First-principles data

Compound	Space group	Functional	Refractive index at 589 nm (perpendicular to the ab plane)	Refractive index at 589 nm (along b)	Refractive index at 589 nm (along a)
C10H5F5Fe	P2_1/m, No. 11	r2SCAN+rVV10 shifted to the HSE06 gap	1.68	1.69	1.86